Computed values

ZrMg in P-3m1 by DFT-r2SCAN => atomic volume 23.2 Å3/atom